Calculated properties

formula & space group & method & remark & result \\
\hline
tetragonal PTO & - & DFT (LDA) & doubtful: it relaxed to a cell whose proportions differ from the given one's by over 8% & cell volume (5 atoms) 60.49 Å³ \\
Y3Cu3AlIn2 & Amm2, #38 & PET-OMat-S (machine-learned potential) & - & cell volume (Z = 2) 369.5 Å³; volume per atom 20.53 Å³ \\